Simulation summary

We ran PET-OMat-S (machine-learned potential) on monoclinic CaZn2P [Cm, no. 8] and found that its VRH shear modulus G is 11.23 GPa, its Hill-averaged Young's modulus is 31.50 GPa, its Hill-averaged Poisson ratio is 0.402, its polycrystalline longitudinal sound velocity is 4.137 km s⁻¹, its polycrystalline transverse sound velocity is 1.672 km s⁻¹ and its Debye temperature from elastic wave velocities is 204.8 K. We ran r²SCAN on orthorhombic LaAgGaAl2 [Imm2, no. 44] and found that its CIE L* is 79, its a* value is 0.00, its b* is -1 and its CIELAB chroma C* is 1. When N on O's site in Ba3As2P4O16 [C2/c] (site 8f at 0.16 0.43 0.34) is calculated with r2SCAN with HSE06 band edges, the transition level ε(+/0) measured from the VBM is 1.46 eV, the transition level ε(+/0) measured down from the CBM is 4.71 eV, the transition level ε(0/-) measured from the VBM is 1.83 eV and the transition level ε(0/-) measured down from the CBM is 4.33 eV. When substitutional P on the Se site (P_Se) in monoclinic FeSbSe [P2_1/c, no. 14] (growth conditions most conducive to defect formation) is calculated with r2SCAN with HSE06 band edges, the formation energy for E_F in the middle of the band gap is 0.23 eV.